Calculated properties

formula & symmetry & method & remark & result \\
\hline
In2GaPAs2 & Imm2 & PBE & - & volume of the unit cell (Z = 2) 317.3 Å³ \\
Cs2WF5 & P4/mmm & r2SCAN & - & volume of the unit cell 178.5 Å³; number of atoms in the cell 8 \\
IrCuO4 & Cmmm & r2SCAN & - & volume of the unit cell (12 atoms) 122.8 Å³ \\
CuZn2ScS4 & I-42m & PET-MAD-S 1.6 (machine-learned potential) & - & volume of the unit cell 323.7 Å³; number of formula units Z 2; volume per atom 20.23 Å³ \\
GaAlBSb3 & Cm & SCAN & - & volume of the unit cell 297.7 Å³; number of formula units Z 2 \\
NbSiC2 & Pm & PET-OMAD-S (machine-learned potential) & - & volume of the unit cell 237.7 Å³; number of formula units Z 5 \\
Hf2ON2 & Ibca & r2SCAN & - & volume of the unit cell 1014 Å³; number of atoms in the cell 80 \\
NaCaIrH6 & F-43m & HSE06 & - & volume of the unit cell 372.1 Å³; number of formula units Z 4 \\
VCuO4 & Imma & PBE & - & volume of the unit cell 284.2 Å³; number of formula units Z 4 \\
Mg3Y3CuSi2 & P-62m & PBEsol & - & volume of the unit cell (Z = 1) 185.7 Å³; volume per atom 20.63 Å³ \\
Ti3Ir3Al2 & R3m & PBEsol & - & volume of the unit cell (hexagonal axes) 344.2 Å³; number of atoms in the cell 24; volume per atom 14.34 Å³ \\
Sb2SiO5 & Cmc2_1 & r2SCAN & doubtful: it relaxed to a cell whose proportions differ from the given one's by over 8% & volume of the unit cell 436.3 Å³; number of atoms in the cell 32 \\
TaMnCo2Sb2 & I-42d & r2SCAN & - & volume of the unit cell 410.4 Å³; number of formula units Z 4 \\
Nb5WC3 & P3m1 & PBEsol & - & volume of the unit cell 121.9 Å³; number of formula units Z 1 \\
Zr4TiN5 & R-3m & PET-OMat-S (machine-learned potential) & - & volume of the unit cell (hexagonal axes) 349.3 Å³; number of formula units Z 3 \\
Nb3Sb2Te5 & I-43m & r2SCAN & - & volume of the unit cell 968.0 Å³; number of atoms in the cell 40; volume per atom 24.20 Å³ \\